Calculated properties

When antifluorite Li2Se is calculated with PBEsol, the unit cell volume (Z = 4) is 210.3 Å³.

We ran r2SCAN+rVV10 on K4TiMn2As4 [P-42c, #112] and found that its unit cell volume (22 atoms) is 577.7 Å³.

We ran r2SCAN on Y2Mo4O15 [P21/c, #14] and found that its unit cell volume is 669.1 Å³, its number of atoms in the cell is 42 and its volume per atom is 15.93 Å³.

We ran r2SCAN on ω-Ti and found that its unit cell volume (3 atoms) is 51.04 Å³.

We ran PBEsol on AlIn2Ga9N12 [P31m, #157] and found that its unit cell volume is 285.8 Å³ and its number of atoms in the cell is 24.

When Ba2H3I [P-3m1] is calculated with PET-OMAD-S (machine-learned potential), the unit cell volume is 135.6 Å³ and the number of atoms in the cell is 6.

We ran r2SCAN on Nb2V2CN3 [P2/m, #10] and found that its unit cell volume is 78.24 Å³, its number of formula units Z is 1 and its volume per atom is 9.780 Å³.

We ran PET-OMat-S (machine-learned potential) on Y2Sc4GaN7 [R3m, #160] and found that its unit cell volume (hexagonal axes, Z = 3) is 511.2 Å³.

We ran r2SCAN on Li3Cd2SbO6 [C2/m] and found that its unit cell volume is 268.8 Å³ and its number of formula units Z is 2.

We ran PBEsol on GaPN2O [Cm, #8] and found that its unit cell volume is 236.7 Å³ and its number of atoms in the cell is 20.

We ran BEEF-vdW on mullite-type BiMn2O5 and found that its unit cell volume (Z = 4) is 385.6 Å³ and its volume per atom is 12.05 Å³.

When Zr3NbAl2C2 [P3m1] is calculated with r2SCAN, the unit cell volume (8 atoms) is 132.6 Å³.